Calculated properties

CuZr2As3 [P-4m2, tetragonal] | PET-OMat-S (machine-learned potential) | unit-cell volume (Z = 1): 112.1 Å³
weberite Cd2Sb2O7 | r²SCAN | unit-cell volume: 548.7 Å³ | number of atoms in the cell: 44
K2LiAlF6 [P-3m1] | r²SCAN | unit-cell volume: 132.9 Å³ | number of formula units Z: 1 | volume per atom: 13.29 Å³
Al6Ni2Au3PtZr4Hf2 [Cm, monoclinic] | HSEsol | unit-cell volume: 612.9 Å³ | number of formula units Z: 2
GaCdSbS [Pmn21, orthorhombic] | r²SCAN | unit-cell volume: 216.4 Å³ | number of formula units Z: 2 | volume per atom: 27.05 Å³
Al6RhSr [P4/mmm, tetragonal] | r²SCAN | unit-cell volume (8 atoms): 157.7 Å³
CdBaOS [P63mc, hexagonal] | PBEsol+U | unit-cell volume: 184.7 Å³ | number of formula units Z: 2
Y4Te3S4 [C2/m] | HSE06 | unit-cell volume: 607.9 Å³ | number of atoms in the cell: 22
Cs2VO3F [Cm] | r²SCAN+rVV10 | unit-cell volume: 293.6 Å³ | number of atoms in the cell: 14
CdMgO2 [R-3m, rhombohedral] | r²SCAN | unit-cell volume (hexagonal axes): 133.7 Å³ | number of atoms in the cell: 12
CoVSi [Pnma, orthorhombic] | GGA-PBE | unit-cell volume: 144.5 Å³ | number of formula units Z: 4
FeWTa2 [Fm-3m, cubic] | r²SCAN | unit-cell volume: 250.2 Å³ | number of atoms in the cell: 16
BaGa4As4O13 [I-4] | r²SCAN | unit-cell volume (44 atoms): 878.2 Å³ | volume per atom: 19.96 Å³
Cd2Ca4AsPSb2 [Cm, monoclinic] | GGA-PBEsol | unit-cell volume: 530.3 Å³ | number of atoms in the cell: 20
HfZr2NbO8 [P-4m2] | GGA-PBE | unit-cell volume (12 atoms): 135.4 Å³
TaTiC2 [R-3m, rhombohedral] | PET-OMAD-S (machine-learned potential) | unit-cell volume (hexagonal axes, 12 atoms): 125.0 Å³
Sn2HgMgAs4 [I-4, tetragonal] | MACE-MPA-0 (machine-learned potential) | unit-cell volume: 464.9 Å³ | number of formula units Z: 2
RbPN2 [I-42d, tetragonal] | r²SCAN+rVV10 | unit-cell volume: 208.0 Å³ | number of atoms in the cell: 16
Cl4O2Br2 [C2/m, monoclinic] | r²SCAN+D4 | unit-cell volume: 415.4 Å³ | number of formula units Z: 2
Co2AuLa [R3m, rhombohedral] | SevenNet-0 (machine-learned potential) | unit-cell volume (hexagonal axes): 233.6 Å³ | number of atoms in the cell: 12
Zn2HgCdTeSe3 [Cm, monoclinic] | r²SCAN | unit-cell volume (16 atoms): 435.8 Å³ | volume per atom: 27.24 Å³
AlLi3N2 [I-42d, tetragonal] | r²SCAN | unit-cell volume (24 atoms): 210.5 Å³
MnFe3 [I4/mmm] | MEAM (force field) | unit-cell volume (8 atoms): 95.49 Å³ | volume per atom: 11.94 Å³
ZrHfSbAs [P-6m2, hexagonal] | GGA-PBEsol | unit-cell volume (8 atoms): 171.1 Å³